DFT results

r²SCAN+rVV10 gives Cs3Ba2PaS6 in C2/m an E$_{f}$ of -2.00 eV per atom.
r²SCAN+rVV10, from the Fermi surface gives SrBi$_{2}$ in P2$_{1}$/m a mean free-carrier plasma frequency ω$_{pl}$ of 2.15 eV.
hybrid DFT (HSE06) predicts that Sr3Fe2O8 in R-3m has a calculated minimum direct band gap of 1.81 eV.
DFT (r2SCAN) predicts that NaAgCaF$_{4}$ in Imma has an effective mass of electrons of 0.70 m_e.
hybrid DFT (HSE06) gives BiInO$_{3}$ (bismuth indate) in Pna2$_{1}$ (+0.75% (100) biaxial strain) a calculated bandgap of 4.18 eV.
DFT (r2SCAN) predicts that Mg$_{5}$VO$_{6}$ in C2/m has an E$_{f}$ of -2.83 eV per atom.
DFT (r2SCAN) predicts that Ta$_{4}$Nb$_{4}$Ru in I4/mmm has a ratio of absorption cross-section to particle volume for a small sphere suspended in water at wavelengths of 400 to 700 nm of 12 μm²/μm³ and a ratio of absorption cross-section to particle volume for a small sphere suspended in water at wavelengths of 700 to 1350 nm of 4.5 μm²/μm³.
GW (G0W0 from r²SCAN) predicts that C$_{10}$HgMn$_{2}$O$_{10}$ in P$\bar{1}$ (+1.5% (010) biaxial strain) has a calculated direct band gap of 4.560 eV.
r²SCAN+rVV10 gives YWN2 in Pnma a net spin moment of 0.00 μB per atom.
DFT (r2SCAN) gives LiZnPS$_{4}$ (lithium zinc thiophosphate) in I$\bar{4}$ an E$_{f}$ of -0.77 eV per atom.
DFT (r2SCAN) predicts that Ti$_{4}$Pt in R$\bar{3}$m (at the lattice parameters of V$_{4}$Pt) has a lowest zone-center optical phonon frequency (negative if imaginary) of 190.1 cm⁻¹.
DFT (r2SCAN) predicts that In$_{4}$BAs$_{2}$PSb$_{2}$ in Cm has a lowest zone-center optical phonon frequency (negative if imaginary) of 38.62 cm⁻¹.
DFT (r2SCAN) predicts that ZrZn on GaN(000-1) has an interface energy of -0.12 J/m^2.
DFT (r2SCAN) gives Mn$_{3}$Ge$_{2}$ in R$\bar{3}$m a Mn-site V$_{zz}$ of -5.29 ×10²¹ V/m², a η of the EFG at Mn of 0.48, an absolute value of the nuclear quadrupole coupling constant of manganese of 42.2 MHz and a highest ν$_{NQR}$(Mn) of 12.1 MHz.
DFT (r2SCAN) predicts that AgHg$_{2}$InSe$_{4}$ in Ama2 has an E − E(I$\bar{4}$2m ordering) of 6.084 meV/atom.
DFT (r2SCAN) gives Ba$_{3}$Cu$_{4}$Si$_{4}$ in C2/m an Im ε$_{inter}$ at ħω = 3 eV of 8.1 and an Im ε$_{inter}$ at ħω = 5 eV of 7.0.
DFT (r2SCAN) predicts that the GdTa$_{3}$O$_{9}$(100) surface in C2/m (terminated by 2 Ta, with O beneath) has an average surface stress (f$_{xx}$ + f$_{yy}$)/2 (positive in tension) of 0.3 N/m.
DFT (r2SCAN) predicts that La$_{3}$FeAg in C2/m has a DOS(E$_{F}$) of 0.86 per eV per atom.
r²SCAN+rVV10 predicts that Pr9Sb5O5 in P4/n has a shear modulus of elasticity of 38.4 GPa, a Young modulus of 98.9 GPa, a Poisson's ratio of 0.29, a density ρ of 6.63 g/cm³, a bulk modulus B of 78.3 GPa and a Ranganathan–Ostoja-Starzewski anisotropy index of 1.1.
DFT (r2SCAN) predicts that YZr$_{2}$Ir$_{2}$In$_{3}$ in Amm2 has an Y-site V$_{zz}$ of 8.46 ×10²¹ V/m², a η of the EFG at Y of 0.56, a Zr-site V$_{zz}$ of 11.3 ×10²¹ V/m², a η of the EFG at Zr of 0.17, an absolute value of the nuclear quadrupole coupling constant of zirconium of 48.0 MHz and a highest ν$_{NQR}$(Zr) of 14.3 MHz.
DFT (r2SCAN) gives CuNbO$_{3}$ in P2$_{1}$/c an effective mass of electrons of 1.20 m_e.
r²SCAN+rVV10 with HSE06 band edges predicts that a selenium-on-antimony antisite in CdGaSbSe in R3m has a (1+/0) CTL above the VBM of 0.96 eV and a (1+/0) CTL below the CBM of 0.01 eV.
r²SCAN+rVV10 predicts that RbNaHfCl6 in P-31c has a Cl-site V$_{zz}$ of 6.60 ×10²¹ V/m², a η of the EFG at Cl of 0.14, an absolute value of the nuclear quadrupole coupling constant of chlorine of 13.0 MHz and a highest ν$_{NQR}$(Cl) of 6.53 MHz.
hybrid DFT (HSE06) predicts that V3W in Cmcm has a calculated bandgap of 0.00 eV.